Computed values

We ran HSE06 fit to orders, Monte Carlo on LiNbO3-type FeInO₃ (transition: Néel) and found that its Néel temperature by the fit to orders in HSE06 is 403 K.